DFT results

- Mn3Cs2S4 (space group Ibam, no. 72): r2SCAN meta-GGA unit-cell volume (Z = 4) 954.7 Å³
- Heusler AlCu2Hf (space group Fm-3m, no. 225): DFT (PBEsol) volume of the unit cell 230.8 Å³, number of atoms in the cell 16